First-principles data

Compound & Space group & Method & Reflectance dip wavelength [nm] & Reflectance at the dip [%] \\
\hline
Sn$_{5}$BiTe$_{4}$ & I4/mmm & r2SCAN+rVV10 & 510 & 72 \\
ZnCo$_{2}$Zr & Fm-3m & r²SCAN & 550 & 50 \\
Ga$_{3}$Zn$_{4}$Sr$_{2}$Ge & P-4m2 & r²SCAN & 610 & 47 \\
RhTa$_{3}$Zr$_{2}$ & P6$_{3}$/mmc & r²SCAN & 410 & 47 \\
YSb$_{3}$ & Pmm2 & r2SCAN+rVV10 & 630 & 54 \\
Hg$_{2}$Rb$_{4}$O & C2/m & r²SCAN & 410 & 7 \\
VMo14Cr & P4/mmm & r²SCAN & 400 & 56 \\
GaZnRh & Pmmm & r²SCAN & 400 & 27 \\
YZrPt2 & P21/m & r²SCAN & 620 & 41 \\
lanthanum diarsenide & Cmce & r2SCAN+rVV10 & 440 & 34 \\
Sn$_{3}$Ca$_{2}$ & P4/mbm & r²SCAN & 470 & 45 \\
IrRhSr$_{6}$ & C2/m & r2SCAN+rVV10 & 420 & 41 \\
Y$_{6}$P$_{2}$Se$_{3}$S & C2/m & r²SCAN & 530 & 9 \\
IrTiZr & Pnma & r²SCAN & 450 & 45 \\
AlRu$_{4}$Hf$_{2}$Sc & R-3m & r²SCAN & 640 & 40 \\
Sn$_{2}$AgSe$_{4}$ & I-4 & r2SCAN+rVV10 & 410 & 26 \\
PtGeSb & P21/c & r²SCAN & 660 & 50 \\
Zn$_{5}$Ca$_{4}$Ba & P4/mmm & r²SCAN & 610 & 54 \\
LaSnOS2 & P4/nmm & r²SCAN & 460 & 20 \\
titanium trialuminide & P6$_{3}$/mmc & r²SCAN & 580 & 50 \\
Al$_{3}$Mn$_{2}$V$_{3}$ & Immm & r²SCAN & 420 & 49 \\
Zn$_{3}$AgBa$_{2}$ & Cm & r²SCAN & 700 & 55 \\
Ir$_{2}$RhZr & P4/mmm & r²SCAN & 500 & 47 \\
Nb$_{9}$HfBa$_{4}$O$_{18}$ & P4/mmm & r²SCAN & 480 & 22 \\
PdNi$_{2}$Cr & P4/mmm & r²SCAN & 440 & 50 \\
Ga$_{2}$RhSr$_{6}$ & P-62m & r²SCAN & 410 & 36 \\
Al$_{3}$AuRh$_{2}$Zr$_{3}$ & P-62m & r²SCAN & 600 & 54 \\
Rh$_{5}$MnS & P4/mmm & r²SCAN & 510 & 57 \\
C14 Laves phase Cu$_{3}$Mg$_{2}$Si & - & r²SCAN & 670 & 56 \\
LaSc5Ru6 & Immm & r²SCAN & 440 & 41 \\
AlCoFeCr & F-43m & r²SCAN & 420 & 44 \\
Sn$_{2}$PdMgBa & I-4m2 & r²SCAN & 410 & 35 \\